Calculated properties

[r²SCAN] CsY2TlTe4 in P-6m2: CBM effective mass = 0.56 m₀
[r²SCAN] monoclinic ScTbNa2Se4 in P2/m, monoclinic: CBM effective mass = 0.74 m₀
[LDA] rhombohedral NaBrF2 in R-3m, rhombohedral: CBM effective mass = 0.75 m₀
[r²SCAN+rVV10] orthorhombic Cs2P3 in Fddd, orthorhombic: CBM effective mass = 1.50 m₀
[r²SCAN] AgBGeO4 in I-4: CBM effective mass = 0.40 m₀
[r²SCAN] K2BiWO4(PO4) in Ibca: CBM effective mass = 2.70 m₀
[r²SCAN] monoclinic CsHTe in P21/m, monoclinic (remark: doubtful): CBM effective mass = 0.69 m₀
[mBEEF] monoclinic C28H32CdO9 in C2, monoclinic, at 3 GPa: CBM effective mass = 2.75 m₀
[r²SCAN+rVV10] orthorhombic TlHBr in Immm, orthorhombic: CBM effective mass = 0.49 m₀
[r²SCAN+U] tetragonal MoPa2MnO8 in I-4m2, tetragonal: CBM effective mass = 3.50 m₀
[HSE06] Ge2Bi2Se5, sheet, -0.5% biaxial strain in its plane: CBM effective mass = 0.13 m₀
[r²SCAN] monoclinic PdAgAs2O7 in C2, monoclinic: CBM effective mass = 2.40 m₀
[r²SCAN+U] tetragonal magnesium manganese(III) oxide in I41/a, tetragonal: CBM effective mass = 1.70 m₀
[r²SCAN+rVV10] Pb5S2Se2Te in R3m (remark: doubtful): CBM effective mass = 0.15 m₀
[PBEsol] rhombohedral B2AsSb in R3m, rhombohedral: CBM effective mass = 0.31 m₀
[r²SCAN] monoclinic Al2Ga2P3Sb in Cm, monoclinic (remark: doubtful): CBM effective mass = 0.32 m₀
[r²SCAN+rVV10] orthorhombic HgYKS3 in Cmcm, orthorhombic: CBM effective mass = 0.37 m₀
[r²SCAN] rhombohedral zinc carbodiimide in R-3m, rhombohedral: CBM effective mass = 0.67 m₀
[r²SCAN] tetragonal InTlK2Cl8 in I-4, tetragonal: CBM effective mass = 1.13 m₀
[HSE06 with spin-orbit coupling where it matters, over all directions] orthorhombic Zr2MgO5 in Cmcm, orthorhombic: CBM effective mass = 1.63 m₀
[r²SCAN+U] MgCrF5 in C2/c: CBM effective mass = 2.70 m₀
[r²SCAN+U] orthorhombic FeNiAg2F7 in Imma, orthorhombic: CBM effective mass = 9.60 m₀
[r²SCAN+rVV10] gamma-CsPbI3 in Pnma: CBM effective mass = 0.36 m₀
[r²SCAN+U+rVV10] trigonal MnTl2TeO6 in P-31c, trigonal: CBM effective mass = 1.50 m₀